DFT results

At the scattering in proportion to the density of states in r2SCAN with spin-orbit coupling level, orthorhombic Al4CoLa (Pmma) (temperature: 300) shows a thermoelectric power of the undoped compound at 300 K, with relaxation time inversely proportional to the density of states of 31 μV K⁻¹.